Calculated properties

- InN (indium nitride), ε_[11-20] = -2.4%, uniaxial: PET-MAD-S 1.6 (machine-learned potential) frequency of the lowest Γ-point optical mode (negative values denote imaginary frequencies) 83.42 cm-1
- GaSi2O4(AsO4) (P3_2): r²SCAN+rVV10 formation energy from the elements -2.31 eV/atom